Simulation summary

- rhombohedral ScTaP₂ (R3̄m, #166): PBEsol second-order elastic constant C13 108.9 GPa, second-order elastic constant C33 217.5 GPa, second-order elastic constant C44 123.3 GPa, polarization-averaged intraband plasma energy 4.368 eV, free-carrier plasma energy in the ab plane 4.667 eV, free-carrier plasma energy in the c direction 3.700 eV
- ScAuAg (I4mm): r2SCAN second-order elastic constant C13 81.49 GPa, second-order elastic constant C33 202.6 GPa, second-order elastic constant C44 54.60 GPa, Hill-averaged Poisson ratio 0.320
- Nb2MoAu (P4/mmm): PBEsol second-order elastic constant C13 179.8 GPa, second-order elastic constant C33 240.2 GPa, second-order elastic constant C44 66.46 GPa, polarization-averaged intraband plasma energy 5.138 eV, free-carrier plasma energy in the ab plane 5.022 eV, free-carrier plasma energy in the c direction 5.362 eV
- trigonal GaSc₂Al₃N₆ (P3m1, #156): r2SCAN second-order elastic constant C13 85.11 GPa, second-order elastic constant C33 575.7 GPa, second-order elastic constant C44 151.7 GPa, Hill-averaged Poisson ratio 0.218, speed of sound (longitudinal, polycrystalline) 9.973 km/s, v_t (polycrystal) 5.987 km/s
- rhombohedral InCoS₂ (R3̄m, #166): PBEsol second-order elastic constant C13 34.54 GPa, second-order elastic constant C33 122.0 GPa, second-order elastic constant C44 15.92 GPa, Hill-averaged Poisson ratio 0.341, speed of sound (longitudinal, polycrystalline) 4.430 km/s, v_t (polycrystal) 2.177 km/s
- rhombohedral CaTiCl₆ (R3̄, #148): r2SCAN second-order elastic constant C13 15.74 GPa, second-order elastic constant C33 43.57 GPa, second-order elastic constant C44 20.67 GPa, median optical transition energy E_med 6.402 eV, Hill-averaged Poisson ratio 0.230, speed of sound (longitudinal, polycrystalline) 4.012 km/s
- trigonal ordered Mg₂Ge₀.₅Si₀.₅O₄ (P3m1, #156): PBEsol second-order elastic constant C13 62.54 GPa, second-order elastic constant C33 328.5 GPa, second-order elastic constant C44 69.59 GPa, Hill-averaged Poisson ratio 0.265, speed of sound (longitudinal, polycrystalline) 7.489 km/s, v_t (polycrystal) 4.237 km/s
- BaLuTe2Br (P4/mmm): LDA second-order elastic constant C13 14.90 GPa, second-order elastic constant C33 109.4 GPa, second-order elastic constant C44 13.28 GPa, Hill-averaged Poisson ratio 0.287, speed of sound (longitudinal, polycrystalline) 3.453 km/s, v_t (polycrystal) 1.888 km/s